Calculated properties

| Compound | Symmetry | Method | Remark | Result |
|---|---|---|---|---|
| VSe | P6$_{3}$/mmc | DFT-r2SCAN | not the ground state; doubtful | cell volume (4 atoms) 77.07 Å³; volume per atom 19.27 Å³ |
| Pt$_{2}$B | P6$_{3}$/mmc | revTPSS | - | cell volume 75.00 Å³; number of atoms in the cell 6 |
| La$_{2}$GaAl$_{2}$As | Imm2 | MACE-MPA-0 (machine-learned potential) | - | unit-cell volume (12 atoms) 282.1 Å³ |
| Eu$_{2}$Cu$_{2}$In | Immm | HSE12s | - | unit-cell volume 258.3 Å³; number of formula units Z 2; volume per atom 25.83 Å³ |
| VRuP | F$\bar{4}$3m | DFT-PBEsol | - | unit-cell volume 173.9 Å³; number of formula units Z 4 |
| La$_{4}$MoSbSe$_{2}$ | P2/m | SevenNet-l3i5 (machine-learned potential) | - | volume of the unit cell (8 atoms) 247.5 Å³ |
| Cd$_{3}$ZnTe$_{4}$ | Cm | PET-MAD-S 1.6 (machine-learned potential) | - | unit cell volume 1070 Å³; number of formula units Z 4; volume per atom 33.44 Å³ |
| Nb3W5 | Im-3m | OFR2 | - | unit cell volume (16 atoms) 261.7 Å³ |
| LiMg$_{2}$Pt | Fm$\bar{3}$m | revPBE | - | volume of the conventional unit cell (Z = 4) 271.5 Å³; volume per atom 16.97 Å³ |
| Sc4Pd7Ge6 | Im-3m | DFT-r2SCAN | - | conventional cell volume 564.7 Å³; number of atoms in the cell 34; volume per atom 16.61 Å³ |
| BaIrSb$_{2}$ | Cmcm | DFT-r2SCAN | - | unit-cell volume 439.5 Å³; number of atoms in the cell 16; volume per atom 27.47 Å³ |
| diamond-cubic Ge | Fd$\bar{3}$m | GFN1-xTB (tight binding) | - | cell volume 195.1 Å³; number of atoms in the cell 8 |
| HoHfGe | P4/nmm | DFT (LDA) | - | cell volume V (Z = 2) 126.4 Å³ |
| NbRu$_{2}$Cu$_{3}$Al$_{2}$ | P3m1 | DFT-PBEsol | - | cell volume V (8 atoms) 112.3 Å³; volume per atom 14.04 Å³ |
| Ca8Mn8GeSi7O32 | Cm | DFT-HSE06 | - | volume of the conventional unit cell (112 atoms) 1445 Å³ |
| Ta$_{3}$Cd$_{2}$ | I4/mmm | PET-MAD-S 1.6 (machine-learned potential) | doubtful: it relaxed to a cell whose proportions differ from the given one's by over 8% | volume of the unit cell 190.6 Å³; number of atoms in the cell 10 |
| Cs$_{2}$PbGeI$_{6}$ | Fm$\bar{3}$m | DFT-PBEsol | - | unit cell volume 1763 Å³; number of atoms in the cell 40 |
| Ti$_{2}$Mo$_{3}$CrC$_{6}$ | P$\bar{6}$m2 | DFT-r2SCAN | - | volume of the conventional unit cell (Z = 1) 118.1 Å³; volume per atom 9.840 Å³ |
| Al2GaAs3 | I-4m2 | PBE+D3 | - | unit cell volume 279.4 Å³; number of formula units Z 2; volume per atom 23.28 Å³ |
| YInSnMoS$_{8}$ | I$\bar{4}$m2 | PET-MAD-S 1.6 (machine-learned potential) | - | volume of the conventional unit cell (Z = 2) 607.4 Å³ |
| Na$_{2}$PdH$_{4}$ | I4/mmm | MACE-MPA-0 (machine-learned potential) | - | conventional cell volume (14 atoms) 190.8 Å³; volume per atom 13.63 Å³ |
| pyrochlore Sn$_{2}$Ta$_{2}$O$_{7}$ | - | DFT-PBEsol | - | cell volume (Z = 8) 1192 Å³ |
| Li$_{2}$IrF$_{6}$ | P4$_{2}$/mnm | DFT-r2SCAN | - | volume of the unit cell 195.1 Å³; number of formula units Z 2 |
| LiIrIn$_{2}$ | Fm$\bar{3}$m | DFT-PBE | - | cell volume (Z = 4) 277.9 Å³; volume per atom 17.37 Å³ |